Simulation summary

* Co<sub>2</sub>Fe<sub>3</sub>Dy in P6/mmm, No. 191, compare: mixture: DFT (PBEsol) (remark: 4f levels left out) volume in PBEsol 13.63 Å³ per atom, formation energy in PBEsol -0.055 eV per atom
* BeK<sub>2</sub>SiS<sub>4</sub> in P2/c, No. 13, compare: mixture: DFT (PBEsol) volume in PBEsol 23.77 Å³ per atom, formation energy in PBEsol -1.121 eV per atom